{"formula": "Li2Sn5", "sg": "P4/mbm", "xc": "DFT-PBE", "unit-cell volume [Å³]": 338.8, "number of formula units Z": 2}
{"formula": "ordered Sr1.5Ca0.5Mg", "sg": "P4/mmm, no. 123", "xc": "DFT-PBEsol", "volume of the unit cell [Å³]": 233.6, "number of atoms in the cell": 6}
{"formula": "RuNiAl2", "sg": "Cmmm", "xc": "DFT-PBEsol", "unit cell volume [Å³]": 200.6, "number of formula units Z": 4}
{"formula": "CuLaSb", "sg": "P-6m2, no. 187", "xc": "DFT (r2SCAN)", "unit cell volume (3 atoms) [Å³]": 74.67, "volume per atom [Å³]": 24.89}
{"formula": "HfSn3O8", "sg": "Pmmm, no. 47", "xc": "MACE-MPA-0 (machine-learned potential)", "cell volume [Å³]": 151.4, "number of formula units Z": 1}
{"formula": "Nb3Ag2S5F", "sg": "P63cm, no. 185", "xc": "r²SCAN+rVV10", "conventional cell volume [Å³]": 433.4, "number of formula units Z": 2}
{"formula": "AlCuTi2", "sg": "P4/mmm, no. 123", "xc": "PET-OMat-S (machine-learned potential)", "unit cell volume (4 atoms) [Å³]": 61.04}
{"formula": "FeKS2", "sg": "C2, no. 5", "xc": "DFT (r2SCAN)", "unit-cell volume [Å³]": 992.4, "number of atoms in the cell": 40, "volume per atom [Å³]": 24.81}
{"formula": "Sn3Hg8Ba3", "sg": "Immm, no. 71", "xc": "DFT (r2SCAN)", "volume of the unit cell [Å³]": 810.9, "number of formula units Z": 2}
{"formula": "Ga3Al5O12", "sg": "P1, no. 1", "xc": "SCAN+rVV10", "volume of the conventional unit cell [Å³]": 172.5, "number of formula units Z": 1}
{"formula": "Rh4Ir5", "sg": "I4/mmm, no. 139", "xc": "DFT (r2SCAN)", "unit cell volume (18 atoms) [Å³]": 251.5}
{"formula": "PdIrGe", "sg": "P4/nmm, no. 129", "xc": "DFT-PBEsol", "volume of the unit cell [Å³]": 92.43, "number of formula units Z": 2}
{"formula": "InGa2P3", "sg": "C2221", "xc": "GFN1-xTB (tight binding)", "unit cell volume [Å³]": 561.3, "number of formula units Z": 4}
{"formula": "GaBP2", "sg": "P3m1, no. 156", "xc": "MS2", "volume of the conventional unit cell (4 atoms) [Å³]": 63.74}
{"formula": "Pb", "sg": "Fm-3m", "xc": "LAK", "unit-cell volume (4 atoms) [Å³]": 140.3}
{"formula": "α-MgH2", "xc": "optB88-vdW", "conventional cell volume (6 atoms) [Å³]": 60.72}